Formula & Space group & Case & Theory & r2SCAN-calculated adsorption energy E$_{ads}$ for NH$_{3}$ [eV] \\
\hline
Hf4NbN4 & I4/m & (310) surface & DFT-r2SCAN & -0.98 \\